{"compound": "rhombohedral LaAlO₃", "space_group": "R3̄c", "system": "nitrogen–vacancy complex (NO–VAl)", "method": "DFT-HSE06", "remark": "N_O–v_Al(+5) may not be converged", "net spin moment (charge +5) [μB]": 1}